Crystal  Symmetry  Functional  Heat of formation [eV/atom]  experimental value
Mn6Co5Ni  Immm  r²SCAN  -0.16  -
AlSbSiSe  P3m1  PBEsol+D3(BJ)  -0.20  -
CdSe  Fm-3m  r²SCAN  -0.66  CdSe (α, P63mc): formation enthalpy = -147.1 kJ/mol (298.15 K, third-law evaluation, Knudsen effusion vapour pressure)
K3BiAs6Se12  P-3  r²SCAN  -0.51  -
Rb2Cu2SnTe4  Fmm2  r²SCAN  -0.57  -
LaPd2GaSi  P4/nmm  r²SCAN  -0.93  -
ZnNb4S8  P63mc  r²SCAN  -1.20  -
BaCaAg2Sb2  P-3m1  r2SCAN+rVV10  -0.86  -
HoZnPO  R-3m  r2SCAN+rVV10  -2.15  -
Zr5Pb2B8  P-3m1  r²SCAN  -0.85  -
Pd13Ag3  Amm2  r²SCAN  -0.01  -
RbTbTe2  R-3m  r2SCAN+rVV10  -1.66  -
rhombohedral caesium germanium iodide  -  HSEsol  -0.90  -
MnSi2B2O8  P21/c  r2SCAN+U  -2.77  -
SnSiO3  R-3  r2SCAN+rVV10  -2.37  -
AgBaOH  P4/nmm  MACE-MPA-0 (machine-learned potential)  -1.17  -